## HgAgKBr5 (space group C2/c)
r²SCAN+rVV10 results
electric field gradient Vzz at K: 1.16 ×10²¹ V/m²
K quadrupolar asymmetry parameter ηQ: 0.93
K quadrupolar coupling constant CQ (absolute value): 1.70 MHz
highest NQR transition frequency for K: 0.963 MHz
Ag quadrupolar asymmetry parameter ηQ: 0.88

## In2CdGeN4 (space group I-42m)
DFT-r2SCAN results
electric field gradient Vzz at Cd: 11.0 ×10²¹ V/m²
Cd quadrupolar asymmetry parameter ηQ: 0.00
electric field gradient Vzz at In: 0.96 ×10²¹ V/m²
In quadrupolar asymmetry parameter ηQ: 0.00
In quadrupolar coupling constant CQ (absolute value): 17.9 MHz
highest NQR transition frequency for In: 2.99 MHz

## BiTlRb2 (space group P21/m)
r²SCAN+rVV10 results
electric field gradient Vzz at Tl: 68.0 ×10²¹ V/m²
Tl quadrupolar asymmetry parameter ηQ: 0.25
electric field gradient Vzz at Bi: 19.8 ×10²¹ V/m²
Bi quadrupolar asymmetry parameter ηQ: 0.48
Bi quadrupolar coupling constant CQ (absolute value): 202 MHz
highest NQR transition frequency for Bi: 33.1 MHz

## AlCu3Ca2Si4 (space group P-4m2)
DFT-r2SCAN results
electric field gradient Vzz at Ca: 1.51 ×10²¹ V/m²
Ca quadrupolar asymmetry parameter ηQ: 0.13
Ca quadrupolar coupling constant CQ (absolute value): 1.49 MHz
highest NQR transition frequency for Ca: 0.318 MHz
electric field gradient Vzz at Al: -1.20 ×10²¹ V/m²
Al quadrupolar asymmetry parameter ηQ: 0.00

## Ga2MgSr (space group Pnma)
DFT-r2SCAN results
electric field gradient Vzz at Sr: 2.53 ×10²¹ V/m²
Sr quadrupolar asymmetry parameter ηQ: 0.63
Sr quadrupolar coupling constant CQ (absolute value): 18.6 MHz
highest NQR transition frequency for Sr: 3.00 MHz
electric field gradient Vzz at Mg: 1.20 ×10²¹ V/m²
Mg quadrupolar asymmetry parameter ηQ: 0.92

## Sc4SiAsS2 (space group P2/m)
DFT-r2SCAN results
electric field gradient Vzz at Si: 0.47 ×10²¹ V/m²
Si quadrupolar asymmetry parameter ηQ: 0.56
electric field gradient Vzz at As: -0.36 ×10²¹ V/m²
As quadrupolar asymmetry parameter ηQ: 0.88
As quadrupolar coupling constant CQ (absolute value): 2.73 MHz
highest NQR transition frequency for As: 1.53 MHz

## CeSc2WO8 (space group Cmmm)
DFT-r2SCAN results
electric field gradient Vzz at Ce: 27.5 ×10²¹ V/m²
Ce quadrupolar asymmetry parameter ηQ: 0.27
electric field gradient Vzz at Sc: 2.37 ×10²¹ V/m²
Sc quadrupolar asymmetry parameter ηQ: 0.89
Sc quadrupolar coupling constant CQ (absolute value): 12.6 MHz
highest NQR transition frequency for Sc: 2.47 MHz

## TaHf2Sc3N6 (space group C2/m)
DFT-r2SCAN results
electric field gradient Vzz at Hf: -1.15 ×10²¹ V/m²
Hf quadrupolar asymmetry parameter ηQ: 0.30
Hf quadrupolar coupling constant CQ (absolute value): 93.3 MHz
highest NQR transition frequency for Hf: 19.8 MHz
electric field gradient Vzz at Ta: 1.51 ×10²¹ V/m²
Ta quadrupolar asymmetry parameter ηQ: 0.86

## Ni6Y12Si (space group Im-3)
DFT-r2SCAN results
electric field gradient Vzz at Si: 0.00 ×10²¹ V/m²

## CoPt(NH3)4(C2O4)2·4H2O (space group I222)
r²SCAN+U+rVV10 results
electric field gradient Vzz at N: -2.22 ×10²¹ V/m²
N quadrupolar asymmetry parameter ηQ: 0.28
N quadrupolar coupling constant CQ (absolute value): 1.10 MHz
highest NQR transition frequency for N: 0.899 MHz
electric field gradient Vzz at Co: -10.6 ×10²¹ V/m²
Co quadrupolar asymmetry parameter ηQ: 0.17

## FePt2 (space group Cmcm)
DFT-r2SCAN results
electric field gradient Vzz at Fe: -1.26 ×10²¹ V/m²

## Pb2AsF10H (space group P-1)
r²SCAN+rVV10 results
electric field gradient Vzz at H: 0.87 ×10²¹ V/m²
H quadrupolar asymmetry parameter ηQ: 0.23
H quadrupolar coupling constant CQ (absolute value): 0.060 MHz
highest NQR transition frequency for H: 0.049 MHz